Simulation summary

DFT-HSE06 predicts that tetragonal yttrium niobate (I4_1/a) (ε_biax = -1% in the (001) plane) has an absorption edge at α = 10 μm⁻¹ of 5.902 eV, an optical reflectivity at a wavelength of 589 nm of 12.76 %, a refractive index at 589 nm of 2.111, an extinction coefficient κ (λ = 589 nm) of 0.000, a refractive index at 193 nm of 3.002 and an extinction coefficient κ (λ = 193 nm) of 0.766.

sX-LDA predicts that trigonal H2SSr2 (P-3m1) (shear strain of +6.75% between the [1-100] and [0001] directions) has an absorption edge at α = 10 μm⁻¹ of 3.701 eV, an optical reflectivity at a wavelength of 589 nm of 12.27 %, a refractive index at 589 nm of 2.078, an extinction coefficient κ (λ = 589 nm) of 0.000, a refractive index at 193 nm of 2.211 and an extinction coefficient κ (λ = 193 nm) of 1.180.

DFT-HSE06 predicts that CsLaCdS3 (Cmcm) has an absorption edge at α = 10 μm⁻¹ of 4.093 eV, an optical reflectivity at a wavelength of 589 nm of 14.59 %, a refractive index at 589 nm of 2.236, an extinction coefficient κ (λ = 589 nm) of 0.000, a refractive index at 193 nm of 2.016 and an extinction coefficient κ (λ = 193 nm) of 1.290.

mBJ gives cubic GeO3Si (Pm-3m) (in the GeTiO3 lattice) an absorption edge at α = 10 μm⁻¹ of 3.860 eV, an optical reflectivity at a wavelength of 589 nm of 17.74 %, a refractive index at 589 nm of 2.455, an extinction coefficient κ (λ = 589 nm) of 0.000, a refractive index at 193 nm of 1.935 and an extinction coefficient κ (λ = 193 nm) of 1.883.

DFT-HSE06 predicts that tetragonal LaOScSe2 (P4/nmm) has an absorption edge at α = 10 μm⁻¹ of 2.837 eV, an optical reflectivity at a wavelength of 589 nm of 23.38 %, a refractive index at 589 nm of 2.872, an extinction coefficient κ (λ = 589 nm) of 0.034, a refractive index at 193 nm of 2.142 and an extinction coefficient κ (λ = 193 nm) of 1.383.

r²SCAN+D3(BJ) predicts that monoclinic bismuth selenochloride (P2_1/m) has an absorption edge at α = 10 μm⁻¹ of 2.885 eV, an optical reflectivity at a wavelength of 589 nm of 27.79 %, a refractive index at 589 nm of 3.227, an extinction coefficient κ (λ = 589 nm) of 0.088, a refractive index at 193 nm of 0.562 and an extinction coefficient κ (λ = 193 nm) of 1.850.

Hartree-Fock predicts that Cu2CdGeS4 (Pmn21) (at 12 GPa) has an absorption edge at α = 10 μm⁻¹ of 9.551 eV, an optical reflectivity at a wavelength of 589 nm of 10.72 %, a refractive index at 589 nm of 1.973, an extinction coefficient κ (λ = 589 nm) of 0.000, a refractive index at 193 nm of 2.141 and an extinction coefficient κ (λ = 193 nm) of 0.000.

DFT-r2SCAN predicts that LiCa2AgCl6 (R3) (at 0.5 GPa) has an absorption edge at α = 10 μm⁻¹ of 5.671 eV, an optical reflectivity at a wavelength of 589 nm of 8.216 %, a refractive index at 589 nm of 1.804, an extinction coefficient κ (λ = 589 nm) of 0.000, a refractive index at 193 nm of 2.212 and an extinction coefficient κ (λ = 193 nm) of 0.260.

In experiments on BP (F-43m), the refractive index is 3.26 (at 514.5 nm, 298 K, Brewster angle). DFT-HSE06 gives c-boron phosphide an absorption edge at α = 10 μm⁻¹ of 4.444 eV, an optical reflectivity at a wavelength of 589 nm of 23.68 %, a refractive index at 589 nm of 2.896, an extinction coefficient κ (λ = 589 nm) of 0.000, a refractive index at 193 nm of 4.726 and an extinction coefficient κ (λ = 193 nm) of 1.320.